Calculated properties

Calculations on trigonal Cs4PtPdC4 (No. 164) with PET-OMat-S (machine-learned potential) yield a unit cell volume of 301.9 Å³ and a number of formula units Z of 1.

Calculations on orthorhombic BeTl2GeTe4 (No. 42) with r²SCAN yield a unit cell volume (96 atoms) of 2912 Å³.

Calculations on AgPd(IO3)3 (P-1) with revPBE (remark: it relaxed far from the starting structure) yield a unit cell volume of 567.8 Å³, a number of atoms in the cell of 28 and a volume per atom of 20.28 Å³.

With OFR2, we obtain for tetragonal MoIr2Rh4Ga (No. 123) a unit cell volume (8 atoms) of 111.1 Å³ and a volume per atom of 13.89 Å³.

Calculations on HfZr2TiO8 (I-4) with GGA-PBEsol yield a unit cell volume (24 atoms) of 260.7 Å³.

Calculations on tetragonal ZnCdS2 (No. 115) with LDA yield a unit cell volume of 84.94 Å³ and a number of atoms in the cell of 4.

With HSE, we obtain for tetragonal Ru2PtNiAl4 (No. 99) a unit cell volume (8 atoms) of 104.9 Å³ and a volume per atom of 13.11 Å³.

Calculations on tetragonal TiCoAl2 (No. 123) with mBEEF yield a unit cell volume (4 atoms) of 54.04 Å³.

With r2SCAN+rVV10, we obtain for tetragonal Cs4CrP3 (No. 87) a unit cell volume of 1098 Å³, a number of atoms in the cell of 32 and a volume per atom of 34.32 Å³.

With LDA, we obtain for rhombohedral SrNiCuZn (No. 160) a unit cell volume (hexagonal axes, 12 atoms) of 223.7 Å³.

Calculations on orthorhombic Mg6SeTe5 (No. 65) with r²SCAN yield a unit cell volume (24 atoms) of 608.6 Å³.

With optPBE-vdW, we obtain for ZnInAl (P4/nmm) a unit cell volume of 122.7 Å³ and a number of formula units Z of 2.

Calculations on orthorhombic Fe2Co3Ni3 (No. 47) with GGA-PBEsol yield a unit cell volume (Z = 1) of 84.48 Å³ and a volume per atom of 10.56 Å³.

With optB88-vdW, we obtain for ZrTi3C2S2 (P3m1) a unit cell volume of 106.4 Å³ and a number of formula units Z of 1.

Calculations on Cd5OTe4 (I-4m2) with r2SCAN+D3(BJ) yield a unit cell volume (20 atoms) of 589.8 Å³ and a volume per atom of 29.49 Å³.

Calculations on cubic aluminum orthophosphate (AlPO4) (No. 215) with r²SCAN yield a unit cell volume (6 atoms) of 55.98 Å³ and a volume per atom of 9.330 Å³.

Calculations on tetragonal Ti3Co2Ga3 (No. 123) with r²SCAN yield a unit cell volume of 112.2 Å³, a number of atoms in the cell of 8 and a volume per atom of 14.03 Å³.

With r²SCAN, we obtain for orthorhombic NbFeB2 (No. 62) a unit cell volume (16 atoms) of 156.8 Å³.

Calculations on rhombohedral SbAsI6 (No. 146) with PET-OMAD-S+D3(BJ) (machine-learned potential) yield a unit cell volume (hexagonal axes) of 828.5 Å³, a number of atoms in the cell of 24 and a volume per atom of 34.52 Å³.

With r²SCAN, we obtain for orthorhombic YPt2Zn (No. 62) a unit cell volume (16 atoms) of 287.5 Å³ and a volume per atom of 17.97 Å³.

With r²SCAN, we obtain for SrCaHf2O6 (R-3) a unit cell volume (hexagonal axes) of 847.8 Å³ and a number of atoms in the cell of 60.

With r²SCAN, we obtain for HfZr3Ir2 (Pmc21) a unit cell volume of 244.6 Å³ and a number of formula units Z of 2.

With r²SCAN, we obtain for monoclinic BaAu2In5 (No. 12) a unit cell volume (16 atoms) of 410.7 Å³.

With GGA-PBEsol, we obtain for hcp cobalt (No. 194) a unit cell volume of 20.64 Å³ and a number of atoms in the cell of 2.